Simulation summary

crystal  symmetry  case  functional  remark  surface formation energy [J m-2]
HfSi31  I-43m  (411) surface  r²SCAN  may be polar  1.43
IrPS(110) surface  P2$_{1}$3  -  r²SCAN  -  2.10
NbOs$_{2}$Ir(110) surface  Cmcm  -  r²SCAN  -  2.94
Mg$_{2}$Au(100) surface  Pnma  -  r²SCAN  -  0.94